Computed values

DFT (r2SCAN) run on Cu2ZnSnS4 (Pc) finished: density = 4.60 g/cm³, energy above competing phases = 9 meV/atom, cohesive energy = 3.61 eV/atom; vs measured: Cu2ZnSnS4 (tetragonal, I-4): density 4.61 g/cm³
r2SCAN, harmonic run on LiAl4O8H3 (R3m) finished: lowest optical phonon at Γ (negative if imaginary) by r2SCAN = 48 cm⁻¹, highest phonon at Γ without the LO shift by r2SCAN = 2360 cm⁻¹, lowest phonon among the waves that double the cell (negative if imaginary) by r2SCAN = 26 cm⁻¹, most imaginary phonon (negative, or 0 if there is none) by r2SCAN = 0 cm⁻¹, top of the phonon spectrum by r2SCAN = 2361 cm⁻¹, mean phonon frequency by r2SCAN = 645 cm⁻¹
DFT (r2SCAN) run on Pd12TaZr3 (P4/mmm) finished: sizes of spin moments (with spin-orbit coupling, Ta) = 0.14 μB, net spin moment (with spin-orbit coupling) = 0.29 μB per formula unit
r2SCAN with HSE06 band edges run on half-Heusler hafnium nickel tin, As_Sn (remark: further charges may be stable) finished: transition level above valence band (+1/0) = 0.45 eV, transition level below conduction band (+1/0) = 0.01 eV
DFT (r2SCAN) run on In2Ba (Imma) finished: vibrational free energy (50 K) = 15 meV/atom, vibrational free energy (100 K) = 6 meV/atom, vibrational free energy (200 K) = -26 meV/atom, vibrational free energy (298 K) = -70 meV/atom, vibrational free energy (600 K) = -251 meV/atom, vibrational free energy (1000 K) = -550 meV/atom
r2SCAN with HSE06 band edges run on defect chalcopyrite Al2HgSe4, V_Al, 2b (0, 0, 0.5) (remark: further charges may be stable) finished: transition level above valence band (+3/+2) = 0.62 eV, transition level below conduction band (+3/+2) = 1.79 eV, transition level above valence band (+2/+1) = 0.91 eV, transition level below conduction band (+2/+1) = 1.50 eV, transition level above valence band (+1/-1) = 1.18 eV, transition level below conduction band (+1/-1) = 1.23 eV
PBEsol+DMFT run on La2MnRh3Sb4 (P-4m2), neutral Sb vacancy (site 3 of 3), 30-atom cell finished: largest lasting moment of a d shell in the paramagnet = 3.778 μB, largest instantaneous moment of a d shell = 3.899 μB
r2SCAN + spin-orbit coupling run on C10H14Cl4 (P21) finished: r2SCAN gap with the coupling = 5.02 eV
DFT (r2SCAN) run on ordered LaPt2Sb1.5As0.5 (P-4m2) finished: states at the Fermi level = 0.30 per eV per atom
DFT (PBEsol) run on ordered In0.5Ga0.5Sb0.75As0.25 (P3m1) finished: elastic constant C33 = 103.2 GPa, elastic constant C44 = 20.53 GPa, Poisson's ratio (Hill average) = 0.288, Vickers hardness (empirical estimate) = 3.580 GPa, longitudinal speed of sound in a polycrystal = 3.772 km/s, transverse speed of sound in a polycrystal = 2.059 km/s
BEEF-vdW run on ordered Ta0.5Nb1.5NiSi2 (Cm) finished: density of states within about 0.4 eV of the Fermi level = 0.349 states/eV per atom, energy of mixing from Nb2NiSi2 and Ta2NiSi2 in the Immm structure = -1.422 meV/atom
DFT (r2SCAN) run on Pt3FeNb (C2/c) finished: field gradient Vzz (Nb) = 3.05 ×10²¹ V/m², field gradient's asymmetry (Nb) = 0.56, quadrupole coupling size (Nb) = 23.6 MHz, highest NQR line (Nb) = 3.83 MHz, field gradient Vzz (Fe) = -4.61 ×10²¹ V/m², field gradient's asymmetry (Fe) = 0.48